GGA-PBEsol gives orthorhombic CsH2I (#59) a conventional cell volume (8 atoms) of 234.6 Å³.

GGA-PBEsol gives orthorhombic SnPbSi6C4Ge4 (#38) a conventional cell volume of 534.5 Å³ and a number of atoms in the cell of 32.

r²SCAN predicts that orthorhombic thallium silver gold chloride Tl2AgAuCl4 (#69) has a conventional cell volume of 904.0 Å³ and a number of formula units Z of 4.

GGA-PBEsol predicts that rhombohedral LaYSeS (#160) has a conventional cell volume (hexagonal axes) of 284.2 Å³, a number of atoms in the cell of 12 and a volume per atom of 23.68 Å³.

r²SCAN gives trigonal rubidium cadmium yttrium chloride RbCdYCl6 (#149) a conventional cell volume of 295.9 Å³, a number of atoms in the cell of 9 and a volume per atom of 32.88 Å³.

GFN1-xTB (tight binding) gives In6ScBN8 (P-42m) a conventional cell volume of 223.5 Å³ and a number of formula units Z of 1.

GGA-PBE predicts that Sn7Si9 (P3m1) has a conventional cell volume (16 atoms) of 421.1 Å³ and a volume per atom of 26.32 Å³.

HSE gives rhombohedral yttrium gallium hydride YGaH6 (#166) a conventional cell volume (hexagonal axes) of 205.7 Å³, a number of atoms in the cell of 24 and a volume per atom of 8.569 Å³.

GGA-PBEsol predicts that half-Heusler MgNiBi (#216) has a conventional cell volume of 235.7 Å³ and a number of atoms in the cell of 12.

r²SCAN gives Pb3Ga5 (C222) a conventional cell volume (16 atoms) of 384.0 Å³.

GGA-PBEsol gives Ca3Ag2ZnPb3 (P-6m2) a conventional cell volume of 223.3 Å³ and a number of formula units Z of 1.

PET-OMat-S (machine-learned potential) gives cubic strontium stannate (#221) a conventional cell volume of 69.55 Å³, a number of formula units Z of 1 and a volume per atom of 13.91 Å³.